Calculated properties

Q: What does r²SCAN give for orthorhombic Zr$_2$Ag$_2$Al (#65)?
A: The abs. cross section per particle volume (small sphere in water, 400–700 nm) is 15 μm²/μm³ and the abs. cross section per particle volume (small sphere in water, 700–1350 nm) is 5.0 μm²/μm³.

Q: What does r²SCAN give for the 189Os Mössbauer spectrum of Ag3OsCl2F6 (C2/m)?
A: The Os isomer shift relative to a ¹⁸⁹Ir source is 0.32 mm/s.